First-principles data

When tetragonal Cs2MnCl4 (I4/mmm) is calculated with MACE-MPA-0 (machine-learned potential) (remark: not the ground state), the bulk elastic modulus is 18 GPa.

When triclinic C11H15BO3 (P-1) is calculated with r²SCAN+rVV10, the me* is 29.00 mₑ.

We ran r²SCAN+rVV10 on monoclinic AlNb2Te4 (P21/c) and found that its enthalpy of formation is -0.58 eV/atom.

When orthorhombic Ca7GeN6 (Pbcn) is calculated with r²SCAN, the bulk elastic modulus is 84 GPa.

When the cubic NaCl(100)/rock-salt MgO(100) interface is calculated with r²SCAN+rVV10 with HSE06 band edges, the VBM of NaCl relative to MgO is -0.982 eV and the CBM of NaCl relative to MgO is -0.989 eV.

We ran r²SCAN on orthorhombic Na2BO2(OH) (Pnma) and found that its Na-projected ⟨ωph⟩ is 193 cm-1, its H-projected ⟨ωph⟩ is 1665 cm-1, its B-projected ⟨ωph⟩ is 896 cm-1 and its O-projected ⟨ωph⟩ is 461 cm-1.

We ran r²SCAN+rVV10 on CsAlBr4 (Pnma) (remark: elastically unstable) and found that its stiffness coefficient c11 is 17.6 GPa, its stiffness coefficient c12 is 10.0 GPa, its stiffness coefficient c13 is 9.3 GPa, its stiffness coefficient c22 is 22.5 GPa, its stiffness coefficient c23 is 7.1 GPa and its stiffness coefficient c33 is 18.8 GPa.

We ran r²SCAN on Ba3Ge2B6O16 (P-1) (at 600 K) and found that its frequency ω at which the normalized cumulative κL reaches 50% is 64 cm-1 and its frequency ω at which the normalized cumulative κL reaches 90% is 336 cm-1.

We ran LDA on monoclinic Ba4RhAsBrCl (P2/m) (-1% uniaxial deformation along [010]) and found that its theoretical band gap Eg is 0.81 eV.

When orthorhombic BaAu2As4 (Fddd) is calculated with r²SCAN+rVV10, the distance between nearest arsenic atoms is 2.44 Å, the nearest-neighbour Au–As distance is 2.46 Å and the nearest-neighbour Ba–Au distance is 3.42 Å.

When monoclinic NiPt2Ge3 (C2/m) is calculated with r²SCAN, the unscreened Drude plasma frequency ħω_p is 6.07 eV, the minimum unscreened ħω_p over polarizations is 4.80 eV, the lowest bulk plasmon energy is 18.10 eV, the −Re(ε)/Im(ε) at a wavelength of 633 nm is 0.39, the fraction of incident sunlight absorbed by an opaque specimen is 34 % and the luminous transmittance T_lum for a 10 nm thin film is 29 %.

We ran r²SCAN+rVV10 on triclinic CeS2Cl5 (P1) and found that its site-projected magnetic moment of Ce is 0.99 μB.

We ran r²SCAN+SOC on free carriers (electrons) in tetragonal BiIn2Te4 (P4/nnc) (remark: The undoped crystal's own electrons and holes change the coefficient by 10 μV/K or more up to 10¹⁸ per cm³ at 600 K and up to 10¹⁹ at 900 K, and the second set's often at heavier doping and lower temperature too. Those values, of which some even have their sign reversed, hang on the gap, and on giving electrons and holes the same relaxation time. r2SCAN usually makes a gap too narrow. HSE06 gives these bands a gap of 1.17 eV) and found that its Seebeck coefficient S at T = 900 K and doping concentration 1e+18 cm⁻³ is 307 uV/K, its Seebeck coefficient S at T = 900 K and doping concentration 1e+19 cm⁻³ is -438 uV/K, its Seebeck coefficient S at T = 900 K and doping concentration 1e+20 cm⁻³ is -346 uV/K and its Seebeck coefficient S at T = 900 K and doping concentration 1e+21 cm⁻³ is -150 uV/K.

We ran r²SCAN+SOC on tetragonal CuCd2GaTe4 (I-42m) (remark: The undoped crystal's own electrons and holes change the coefficient by 10 μV/K or more up to 10¹⁹ per cm³ at 900 K, and the second set's often at heavier doping and lower temperature too. Those values hang on the gap, and on giving electrons and holes the same relaxation time. r2SCAN usually makes a gap too narrow. HSE06 gives these bands a gap of 1.09 eV) and found that its undoped Seebeck coefficient α at 600 K (scattering rate ∝ DOS) is -505 uV/K and its undoped Seebeck coefficient α at 900 K (scattering rate ∝ DOS) is -334 uV/K.

When the 193Ir Mössbauer spectrum of orthorhombic La3Ir2Cu2Ge4 (Immm) is calculated with r²SCAN, the Ir IS vs. Ir metal is -0.48 mm/s.

We ran r²SCAN+rVV10 on monoclinic C6H8Cl2N4 (C2/c) and found that its theoretical lowest direct bandgap is 3.81 eV.